formula  space group  method  C_abs/V of a small sphere in water (400–700 nm) [μm²/μm³]  C_abs/V of a small sphere in water (700–1350 nm) [μm²/μm³]
ZrCu7Ga5  Imm2  r²SCAN  13  4.6
BaIn2Ga4  Immm  r²SCAN  12  3.5
ZrNi  Pmma  r²SCAN  13  5.0
CaRhPd2Ga4  R-3m  r²SCAN  23  6.3